r2SCAN run on RbLiZnS2 (C2/c) finished: cell volume V = 446.5 Å³, number of atoms in the cell = 20
PET-OMat-S+D3(BJ) (machine-learned potential) run on Ga2AlInSe2S2 (Cm) finished: cell volume V = 384.0 Å³, number of formula units Z = 2, volume per atom = 24.00 Å³
SevenNet-0 (machine-learned potential) run on LaYAl2O6 (Imm2) finished: cell volume V = 216.3 Å³, number of formula units Z = 2
r2SCAN+rVV10 run on HgAuTeCl (P2_1/m) finished: cell volume V (8 atoms) = 229.1 Å³, volume per atom = 28.64 Å³
MACE-MPA-0 (machine-learned potential) run on Rh2AgSi (P4/mmm) finished: cell volume V = 58.00 Å³, number of atoms in the cell = 4
r2SCAN run on LaRh2Al2 (P4/nmm) finished: cell volume V = 188.6 Å³, number of formula units Z = 2, volume per atom = 18.86 Å³
PBE run on ZrNi6Ge6 (P6/mmm) finished: cell volume V = 177.2 Å³, number of formula units Z = 1
r2SCAN+rVV10 run on Ba2TeF2 (P-3m1) finished: cell volume V (Z = 1) = 142.2 Å³, volume per atom = 28.45 Å³
PBEsol run on In2AuSn2 (P3m1) finished: cell volume V (Z = 1) = 127.9 Å³
PBEsol run on Hf3InO (Cmcm) finished: cell volume V (20 atoms) = 345.1 Å³
r2SCAN run on PtTiS2 (R-3m) finished: cell volume V (hexagonal axes) = 210.0 Å³, number of formula units Z = 3, volume per atom = 17.50 Å³
PBEsol run on Fe7Co5Ni2 (P2/m) finished: cell volume V (14 atoms) = 153.4 Å³, volume per atom = 10.96 Å³